Simulation summary

Calculations on monoclinic N₂PS₃Sc₆ (C2/m) with r2SCAN meta-GGA yield a unit cell volume (Z = 2) of 376.8 Å³.

Calculations on Cd5ZnTe6 (P3m1) with DFT-LDA yield a unit cell volume of 385.4 Å³, a number of formula units Z of 1 and a volume per atom of 32.11 Å³.

With r2SCAN meta-GGA, we obtain for Na2LiNiH6 (Fm-3m) a unit cell volume (40 atoms) of 350.8 Å³ and a volume per atom of 8.770 Å³.

Calculations on trigonal Cu₂In₃ (P-3m1) with r2SCAN meta-GGA yield a unit cell volume of 96.30 Å³ and a number of formula units Z of 1.

Calculations on rhombohedral CaDyZn₁₇ (R3m) with r2SCAN meta-GGA yield a unit cell volume (hexagonal axes) of 888.1 Å³ and a number of atoms in the cell of 57.

With HSE06 hybrid DFT, we obtain for Ti3NiRh2 (P4/mmm) a unit cell volume of 85.03 Å³ and a number of formula units Z of 1.

Calculations on orthorhombic LaO₃Sc (Pnma) with DFT (PBEsol) yield a unit cell volume (Z = 4) of 261.6 Å³.

With HSE06 hybrid DFT, we obtain for tetragonal C₄MoV₅ (P4/m) a unit cell volume (Z = 1) of 93.70 Å³.

With PET-MAD-S 1.6 (machine-learned potential), we obtain for tetragonal GeHgSTe (P4/mmm) a unit cell volume of 98.67 Å³ and a number of formula units Z of 1.

Calculations on Ga4B3N7 (R3) with DFT (PBEsol) yield a unit cell volume (hexagonal axes, Z = 3) of 365.7 Å³.

Calculations on orthorhombic MoN (Pnma) with PET-MAD-S 1.6 (machine-learned potential) yield a unit cell volume of 80.63 Å³ and a number of formula units Z of 4.

With r2SCAN meta-GGA, we obtain for trigonal Cl₆Na₃W (P-31c) a unit cell volume of 497.6 Å³ and a number of formula units Z of 2.

Calculations on orthorhombic Ba₃Pt₃Zn₈ (Immm) with r2SCAN meta-GGA yield a unit cell volume (Z = 2) of 634.2 Å³ and a volume per atom of 22.65 Å³.

Calculations on cubic BaC₆Fe₂Sr (Fm-3m) with HSE06 hybrid DFT (remark: doubtful) yield a unit cell volume of 509.0 Å³ and a number of formula units Z of 4.

Calculations on orthorhombic Ag₆InSn (Pmm2) with r²SCAN+D3(BJ)+SOC yield a unit cell volume of 149.2 Å³, a number of formula units Z of 1 and a volume per atom of 18.65 Å³.

Calculations on tetragonal MoNiTi₄ (P4/mmm) with HSE03 yield a unit cell volume (Z = 1) of 91.54 Å³.